Calculated properties

At the r2SCAN+U level, NaNdFeWO6 (space group P21) shows an EFG Vzz (Na) of -0.66 ×10²¹ V/m², an EFG asymmetry parameter η at the Na site of 0.79, a magnitude of CQ(Na) of 1.65 MHz, a highest ν_NQR(Na) of 0.905 MHz, an EFG Vzz (Fe) of 16.2 ×10²¹ V/m² and an EFG asymmetry parameter η at the Fe site of 0.02.
At the r2SCAN shifted to the HSE06 gap level, barium protactinium uranium oxide (BaPaUO6) (space group #163) shows a direct absorption onset at α = 1 μm⁻¹ of 3.84 eV, a theoretical onset energy in excess of the band gap Eg of 0.25 eV, a direct absorption onset at α = 10 μm⁻¹ of 6.07 eV, a direct-transition absorption coefficient α(589 nm) of 0.00 per μm and an ideal solar cell efficiency for a 0.5 μm thick absorber with direct absorption only of 0.3 %.
According to r2SCAN+rVV10, sodium lanthanum yttrium telluride (Na2LaYTe4) (space group #10) has a 5d orbital population per La atom (occupied states) of 1.9, a 4f orbital population per La atom (occupied states) of 0.2, a DOS-weighted average of E − E_VBM over occupied La 4f states of -0.90 eV, a 4d orbital population per Y atom (occupied states) of 1.8, a 5s orbital population per Te atom (occupied states) of 1.7 and a DOS-weighted average of E − E_VBM over occupied Te 5s states of -9.97 eV.
According to r2SCAN + spin-orbit coupling, holes in Na2C6O4Br2·4H2O (space group P-1) has a maximum PF/τ at 300 K of 13 ×10¹⁰ W/(m K² s), a maximum PF/τ at 600 K of 13 ×10¹⁰ W/(m K² s) and a maximum PF/τ at 900 K of 11 ×10¹⁰ W/(m K² s).
According to r2SCAN+rVV10, InSb2Te4 (space group #63) has a real part ε1 of the complex permittivity for 633 nm light of 2.0 and an imaginary dielectric function ε2(633 nm) of 36.
At the r2SCAN+rVV10 level, C7H14ClNO2 (space group #11) shows a 2p orbital population per N atom (occupied states) of 3.9, a DOS-weighted average of E − E_VBM over occupied N 2p states of -7.23 eV, a 3p orbital population per Cl atom (occupied states) of 5.7 and a DOS-weighted average of E − E_VBM over occupied Cl 3p states of -0.50 eV.
According to r2SCAN+rVV10, C3H6ClNO (space group #14) has a 2p orbital population per N atom (occupied states) of 4.1, a DOS-weighted average of E − E_VBM over occupied N 2p states of -4.68 eV, a 3p orbital population per Cl atom (occupied states) of 5.2 and a DOS-weighted average of E − E_VBM over occupied Cl 3p states of -1.82 eV.
At the PBEsol+DMFT level, Cs2NaNbOF5 (space group #107) shows a highest long-lived on-site d-electron moment in the paramagnetic (PM) phase of 0.978 μ_B and a highest instantaneous on-site magnetic moment of the d electrons of 1.470 μ_B.